DFT results

Task: estimate the DFT-LDA result for kesterite ZnAg$_2$GeSe$_4$.
Answer: unit cell volume 376.9 Å³ and number of formula units Z 2

Task: estimate the SCAN result for rock-salt SrS.
Answer: unit cell volume 216.8 Å³ and number of formula units Z 4

Task: estimate the LAK result for AlIn$_3$N$_4$ (Pm, no. 6).
Answer: unit cell volume (8 atoms) 116.9 Å³

Q: What does DFT (PBEsol) give for GaInPAs (Pmm2, no. 25)?
A: The unit cell volume is 287.5 Å³ and the number of formula units Z is 3.

Q: What does Stillinger-Weber (force field) give for Cd$_4$STe$_3$ (Amm2, no. 38)?
A: The unit cell volume is 504.2 Å³ and the number of atoms in the cell is 16.

Q: What does DFT (PBEsol) give for WRu2Al (Fm-3m)?
A: The unit cell volume is 223.5 Å³ and the number of atoms in the cell is 16.

Q: What does PET-OMat-S+D3(BJ) (machine-learned potential) give for GeSe$_2$ (P4$_1$2$_1$2, no. 92)?
A: The unit cell volume is 310.8 Å³ and the number of atoms in the cell is 12.

Task: estimate the HSE06 hybrid DFT result for AgPN$_2$ (I$\bar{4}$2d, no. 122).
Answer: unit cell volume (16 atoms) 176.0 Å³

Task: estimate the DFT (PBEsol) result for KGe$_2$As$_3$O$_{12}$ (R$\bar{3}$, no. 148).
Answer: unit cell volume (hexagonal axes, Z = 6) 1387 Å³

Q: What does r2SCAN meta-GGA give for ZnKPO$_4$ (P2$_1$, no. 4)?
A: The unit cell volume (28 atoms) is 401.2 Å³.

Task: estimate the HSE06 hybrid DFT result for Ag$_4$S$_3$ (I4$_1$/amd, no. 141).
Answer: unit cell volume (Z = 4) 694.5 Å³

Q: What does DFT (PBEsol) give for AgLi$_2$PSeS$_3$ (Cm, no. 8)?
A: The unit cell volume (16 atoms) is 321.2 Å³.

Q: What does r2SCAN meta-GGA give for RhCu3H (C2/m)?
A: The unit cell volume is 412.0 Å³, the number of atoms in the cell is 40 and the volume per atom is 10.30 Å³.

Task: estimate the r2SCAN+rVV10 result for FeCs$_4$Se$_2$I$_2$ (Immm, no. 71).
Answer: unit cell volume (Z = 4) 1511 Å³

Task: estimate the MACE-MPA-0 (machine-learned potential) result for HfNa$_2$TeO$_6$ (R$\bar{3}$, no. 148).
Answer: unit cell volume (hexagonal axes, 30 atoms) 367.7 Å³

Task: estimate the r2SCAN meta-GGA result for Ni$_7$Co$_2$Si$_3$ (P4/mmm, no. 123).
Answer: unit cell volume 125.5 Å³ and number of formula units Z 1

Task: estimate the rev-vdW-DF2 result for Mo$_3$TaS$_8$ (Imm2, no. 44).
Answer: unit cell volume 435.3 Å³ and number of formula units Z 2

Task: estimate the DFT (PBE) result for Pb$_2$CdMgO$_4$ (Pm, no. 6).
Answer: unit cell volume 157.4 Å³ and number of formula units Z 1

Q: What does r2SCAN meta-GGA give for Co$_2$Mn$_3$Dy (Cmmm, no. 65)?
A: The unit cell volume is 184.4 Å³ and the number of atoms in the cell is 12.

Task: estimate the r2SCAN+rVV10 result for LaNaSeS (R3m, no. 160).
Answer: unit cell volume (hexagonal axes, Z = 3) 318.5 Å³

Q: What does PET-OMAD-S+D3(BJ) (machine-learned potential) give for SnGeSiN$_4$ (Pm, no. 6)?
A: The unit cell volume is 177.9 Å³ and the number of formula units Z is 2.

Q: What does MACE-MPA-0 (machine-learned potential) give for Mg2CoZnO4 (P4mm) (remark: not the ground state)?
A: The unit cell volume is 79.72 Å³ and the number of formula units Z is 1.

Task: estimate the r2SCAN meta-GGA result for In3Ga3P2Sb3As (P1).
Answer: unit cell volume (12 atoms) 331.8 Å³

Task: estimate the r2SCAN+rVV10 result for RhPoAt (C2/m, no. 12).
Answer: unit cell volume 357.1 Å³ and number of formula units Z 4